DFT results

Rb5GaI6 in No. 12 was studied in r2SCAN+rVV10, where its occupied I 5p band center relative to the valence band maximum equals -1.12 eV.
Within DFT-r2SCAN, SrFeIrP2 in No. 119 is found to have a bare plasma frequency ωpl of 2.21 eV, an rms Fermi velocity ⟨v_F²⟩^(1/2) of 2.10 ×10⁵ m/s, a ρλ of 23.7 ×10⁻¹⁶ Ω m², a minimum plasma frequency of 2.02 eV, a maximum plasma frequency of 2.29 eV and a ρλ product along the best axis of 22.1 ×10⁻¹⁶ Ω m².
Within DFT-r2SCAN, Sc7NbB16 in P6/mmm is found to have a calculated density of 4.07 g/cc, an energy above the convex hull of competing phases of -2 meV per atom, a cohesive energy (E_coh) of 6.48 eV/atom and a D(EF) of 0.24 per eV per atom.
Sr8CoMn2N8 in No. 12 was studied in DFT-HSE06, where its calculated single-spin-channel band gap equals 1.61 eV.
Within r2SCAN+rVV10, Sm(NO3)3·6H2O in No. 2 is found to have a mean Bader basin volume V_Bader of N of 5.7 Å^3, a mean Bader basin volume V_Bader of H of 1.8 Å^3, a mean Bader basin volume V_Bader of Sm of 14.4 Å^3 and a mean Bader basin volume V_Bader of O of 15.8 Å^3.
Cd2AlIn3Se8 in No. 166 was studied in DFT-PBEsol, where its elastic tensor component C13 equals 39.17 GPa, its elastic tensor component C33 equals 103.8 GPa, its elastic tensor component C44 equals 16.47 GPa, its Hill-averaged Poisson ratio equals 0.356, its isotropic aggregate VP equals 3.900 km s⁻¹ and its polycrystalline shear wave velocity equals 1.843 km s⁻¹.
Within DFT-r2SCAN, BaCaPt2Zn2 in No. 164 is found to have a modulus of elasticity in shear of 23.8 GPa, an elastic modulus of 63.5 GPa, a Poisson's ratio of 0.34, a calculated density of 8.36 g/cc, a bulk modulus of 58.4 GPa and an elastic anisotropy (universal index) of 0.56.
Within DFT-r2SCAN, La3Rh4P4 in No. 71 is found to have a mean Bader basin volume V_Bader of La of 19.9 Å^3, a mean Bader basin volume V_Bader of Rh of 18.4 Å^3 and a mean Bader basin volume V_Bader of P of 17.9 Å^3.
Within DFT-r2SCAN, Sc4Ge2C in No. 139 is found to have an optical dielectric constant (real part, 633 nm) of 7.7 and an imaginary part of the dielectric constant at a wavelength of 633 nm of 19.
Within r2SCAN+rVV10, In2SiTe in No. 122 (at T = 300 K) is found to have a 3rd-order/2nd-order force ratio in percent for thermal displacements with classical statistics of 19, a 100 × τ_4ph⁻¹/τ_total⁻¹ for heat-carrying modes of 20 and a tunnelling contribution as a percentage of thermal conductivity of 1.
Within DFT-PBEsol, GaB5N3As3 in No. 8 is found to have an enthalpy of formation of -0.27 eV/atom.
Within DFT-r2SCAN, the (001) surface of SrCu2O2 in I41/amd (ending in half a plane of SrO2 over 2 Cu) is found to have a change in distance of the outermost Sr atoms from the slab midplane on relaxation of 0.09 Å and a change in distance of the outermost O atoms from the slab midplane on relaxation of -0.12 Å.
Within DFT-HSE06, gamma-Ca2SiO4 is found to have a static dielectric constant of 7.7.
CeTe in No. 225 was studied in DFT-r2SCAN, where its calculated density equals 6.64 g/cc, its energy above the convex hull of competing phases equals -92 meV per atom and its cohesive energy (E_coh) equals 4.84 eV/atom.
Within DFT-r2SCAN, PdCu5 in Cmmm is found to have an enthalpy of formation of -0.07 eV/atom.
Sr2Rh6As5 in No. 139 was studied in DFT-r2SCAN, where its principal EFG component Vzz at the Sr site equals -2.87 ×10²¹ V/m², its Sr quadrupolar asymmetry parameter ηQ equals 0.00, its absolute value of the nuclear quadrupole coupling constant of strontium equals 21.1 MHz and its highest pure quadrupole resonance frequency of strontium equals 3.52 MHz.
Within r2SCAN+rVV10, the monoclinic TaTe2(20-1)/α-B6O(0001) interface (remark: this method failed a lab check: work of separation) is found to have a work per unit area to separate the interface into two free surfaces of 0.92 J/m².
Within DFT-PBEsol, CoPd4 in No. 87 (spins antiparallel between neighbouring (110) planes) is found to have a calculated density of 11.59 g/cc and a nearest-neighbor distance averaged over all atoms of 2.673 Å.
Within HSE06 + spin-orbit coupling, electrons in the conduction band of tetragonal SiS2 in No. 122 is found to have a thermoelectric power (TEP) at 900 K with doping of 1e+18 per cubic centimetre of -653 uV/K, a thermoelectric power (TEP) at 900 K with doping of 1e+19 per cubic centimetre of -456 uV/K, a thermoelectric power (TEP) at 900 K with doping of 1e+20 per cubic centimetre of -275 uV/K and a thermoelectric power (TEP) at 900 K with doping of 1e+21 per cubic centimetre of -133 uV/K.
Ag2Cr2PS6 in No. 12 was studied in DFT-r2SCAN, where its principal EFG component Vzz at the Ag site equals -17.6 ×10²¹ V/m², its Ag quadrupolar asymmetry parameter ηQ equals 0.12, its principal EFG component Vzz at the Cr site equals 2.04 ×10²¹ V/m², its Cr quadrupolar asymmetry parameter ηQ equals 0.46, its absolute value of the nuclear quadrupole coupling constant of chromium equals 7.41 MHz and its highest pure quadrupole resonance frequency of chromium equals 3.84 MHz.
LaAl0.25Sc0.75O3/K0.5Ag0.5NbO3 on LaAl0.25Sc0.75O3(001) was studied in a dielectric-dependent hybrid + spin-orbit coupling, where its valence band step from the second layer to the first layer equals -0.399 eV, its calculated band gap Eg of the first layer equals 6.285 eV and its calculated band gap Eg of the second layer equals 2.712 eV.
BaRuO4Cl in No. 2 was studied in DFT-r2SCAN, where its electron DOS effective mass equals 4.3 m0, its effective DOS Nc (T = 300 K) equals 2.2e+20 per cm³, its energy of the next same-spin conduction band above the lowest conduction band equals 0.01 eV, its energy of the opposite-spin conduction band minimum above the CBM equals 0.27 eV, its mh* equals 11 m0 and its hole density-of-states effective mass equals 8.1 m0.
Within DFT (LDA), GeSi2 in No. 141 (biaxially strained by +0.8% in the (001) plane) is found to have a strain energy per atom of 1.280 meV per atom and an average in-plane stress (tensile positive) of 1.264 GPa.
Within RPBE, PtTl (21-30) in No. 194 is found to have a surface energy per unit area of 0.48 J/m².